Simulation summary

Fe4Co3PtNi2 (space group Amm2), (010) surface, 7.2 Å film; HISS; calculated band gap Eg: 0.0 eV